Simulation summary

| Formula | Symmetry | System | Theory | Result |
|---|---|---|---|---|
| K2TiRuC6 | Fm-3m | - | BLYP | electronic DOS in a window of about ±0.2 eV centered on the Fermi energy 0.529 states/eV per atom |
| YRh6In5 | Cmmm, no. 65 | - | r2SCAN | absorption cross section per unit volume of a small sphere in water from 400 to 700 nm 16 μm²/μm³; absorption cross section per unit volume of a small sphere in water from 700 to 1350 nm 6.0 μm²/μm³ |
| Mg2MnNi3 | P6_3/mmc, no. 194 | - | r2SCAN | absorption cross section per unit volume of a small sphere in water from 400 to 700 nm 17 μm²/μm³; absorption cross section per unit volume of a small sphere in water from 700 to 1350 nm 4.8 μm²/μm³ |
| Ba2NiH4 | Pnma, no. 62 | (111) surface, treated as non-magnetic | r2SCAN+rVV10 | surface energy σ 0.8 J m⁻² |
| AuInS2 | P6_3/mmc, no. 194 | electron transport | HSE06+SOC | thermopower at 600 K for a doping level of 1e+18 cm⁻³ -433 uV/K; thermopower at 600 K for a doping level of 1e+19 cm⁻³ -251 uV/K; thermopower at 600 K for a doping level of 1e+20 cm⁻³ -135 uV/K |
| SrMg2WN4 | Pmn2_1, no. 31 | - | r2SCAN | specific heat capacity at constant volume cV (T = 298 K) 0.394 J g⁻¹ K⁻¹ |
| ordered Ta0.25Nb0.75C | Pm-3m, no. 221 | - | PBEsol+DMFT | largest screened d-shell local moment in the paramagnetic phase 0.029 μ_B; instantaneous d-shell moment (maximum over sites) 1.652 μ_B; m*/m_band 1.047 |
| CTe2 | P4_2/mnm, no. 136 | 2 GPa | LDA+SOC | computed energy band gap 0.3 eV |
| GePS | Pnna, no. 52 | absolute temperature 600 K | r2SCAN+rVV10 | size of cubic forces relative to harmonic forces in per cent for classical thermal motion 21; percentage contribution of four-phonon processes to the scattering of heat-carrying phonons 18; percentage contribution of tunneling to thermal conductivity 5 |
| tetragonal LaOF | P4/nmm, no. 129 | N_O | HSE06 | (0/-) CTL above the VBM 2.19 eV; (0/-) CTL below the CBM 4.18 eV |
| GdRu2Sb | Fm-3m | - | r2SCAN | shear modulus 80 GPa; Young's modulus (Y) 207 GPa |
| La2BiNiO6 | P2_1/c, no. 14 | - | r2SCAN+U | single-crystal elastic constant C46 6.6 GPa |
| Mn4Zn5 | I4/mmm | - | r2SCAN | shear modulus 57.7 GPa; Young's modulus (Y) 142 GPa; Poisson's ratio 0.23; crystal density 7.16 g/cc; bulk modulus under hydrostatic loading 88.5 GPa; elastic anisotropy index Aᵁ 0.51 |
| Nb2Ir2GaSb | I-42d | - | r2SCAN | specific heat capacity at constant volume cV (T = 298 K) 0.185 J g⁻¹ K⁻¹ |
| Hf5NbIn2 | I4/mmm, no. 139 | - | r2SCAN | ρλ figure of merit along the worst transport axis 20.9 ×10⁻¹⁶ Ω m² |
| Na5WO6 | C2/m, no. 12 | - | r2SCAN | number of electrons in occupied 5d states per W atom 3.0; occupied W 5d band centre relative to EF -3.83 eV; number of electrons in occupied 2p states per O atom 5.0; occupied O 2p band centre relative to EF -1.77 eV |